Q: What does r²SCAN+rVV10 give for ZrSnSe3S (Pmn2_1, no. 31)?
A: The wavelength of the reflectance dip is 480 nm and the reflectance at the dip minimum is 26 %.

Q: What does r²SCAN with HSE06 band edges give for Ti_Cu in NaCuTiS3 (Pnma, no. 62) (in the growth limit that most favours this defect)?
A: The E_form at the VBM (q = +1) is 0.08 eV.